DFT results

| Formula | Space group | experiment | Theory | Result |
|---|---|---|---|---|
| TiGaN2 | P4/mmm | - | the RPA on formation and cohesion (on r2SCAN's orbitals) | cohesive energy by the RPA 5.02 eV per atom |
| Ca2In | Pnma | - | the RPA on formation and cohesion (on r2SCAN's orbitals) | cohesive energy by the RPA 2.22 eV per atom |
| Sr2Si5N8 | Pmn21 | - | the RPA on formation and cohesion (on r2SCAN's orbitals) | cohesive energy by the RPA 5.55 eV per atom; formation energy by the RPA -1.31 eV per atom |
| alpha-germanium(II) telluride | R3m | cohesive energy = 589 kJ/mol (heats of formation) | the RPA on formation and cohesion (on r2SCAN's orbitals) | cohesive energy by the RPA 3.04 eV per atom |
| C4H7O4N7 | P-1 | - | the RPA on formation and cohesion (on r2SCAN's orbitals) | cohesive energy by the RPA 3.99 eV per atom; formation energy by the RPA 0.01 eV per atom |
| NbSnS2 | P63/mmc | - | the RPA on formation and cohesion (on r2SCAN's orbitals) | cohesive energy by the RPA 4.90 eV per atom |